Task: estimate the r²SCAN+rVV10 result for I4/mmm Pt2Si(112) on Pbam Ca2SnO4(101).
Answer: shortest interfacial contact distance 1.66 Å and interface dipole potential 2.13 eV

Task: estimate the r²SCAN+rVV10 result for R-3c Ti2O3(11-20) on P3121 Te(10-10).
Answer: shortest interfacial contact distance 2.65 Å and interface dipole potential -0.72 eV

Q: What does r²SCAN+rVV10 give for the Cu(111)/GeSe(100) interface?
A: The shortest interfacial contact distance is 2.44 Å and the interface dipole potential is 0.500 eV.

Task: estimate the r²SCAN+rVV10 result for the tetragonal MoO2(101)/CaP(10-10) interface.
Answer: shortest interfacial contact distance 2.20 Å and interface dipole potential 0.474 eV

Task: estimate the r²SCAN+rVV10 result for Pm-3m TiIr3(100) on Cm InGa3N4(010) [wurtzite (11-20)].
Answer: shortest interfacial contact distance 1.91 Å and interface dipole potential 0.54 eV

Q: What does r²SCAN+rVV10 give for P6/mmm BaAg5(11-21) on Pbam Pb3O4(100)?
A: The shortest interfacial contact distance is 2.23 Å and the interface dipole potential is -1.34 eV.

Task: estimate the r²SCAN+rVV10 result for the FeCo(110)/Ba2CaWO6(112) interface.
Answer: shortest interfacial contact distance 1.87 Å and interface dipole potential 1.66 eV

Q: What does r²SCAN+rVV10 give for the YP(100)/BaSnO3(100) interface?
A: The shortest interfacial contact distance is 2.49 Å and the interface dipole potential is 0.265 eV.

Q: What does r²SCAN+rVV10 give for P6/mmm YSi2(10-10) on I-43d Bi4Si3O12(110)?
A: The shortest interfacial contact distance is 1.68 Å and the interface dipole potential is 0.29 eV.

Task: estimate the r²SCAN+rVV10 result for Pm-3m BaNbO3(100) on Fm-3m PbS(100).
Answer: shortest interfacial contact distance 2.59 Å

Q: What does r²SCAN+rVV10 give for the Zr(0001)/Li3Sb(111) interface?
A: The shortest interfacial contact distance is 2.88 Å and the interface dipole potential is 1.82 eV.

Q: What does r²SCAN+rVV10 give for the ZnGeP2(100)/Ga2AsP(001) [zincblende (100)] interface, lattice match 4?
A: The shortest interfacial contact distance is 2.31 Å.

Q: What does r²SCAN+rVV10 give for P63/mmc TaS2(0001) on I41md NbP(001), fit 3?
A: The shortest interfacial contact distance is 2.43 Å.

Task: estimate the r²SCAN+rVV10 result for the bcc W(110)/BiF3(101) interface.
Answer: shortest interfacial contact distance 2.00 Å and interface dipole potential -0.473 eV

Task: estimate the r²SCAN+rVV10 result for the LaBi(100)/AlInP2(112) [zincblende (110)] interface.
Answer: shortest interfacial contact distance 2.65 Å and interface dipole potential -0.79 eV

Task: estimate the r²SCAN+rVV10 result for the Ta2Se3(10-1)/InVO4(001) interface.
Answer: shortest interfacial contact distance 1.97 Å and interface dipole potential -0.53 eV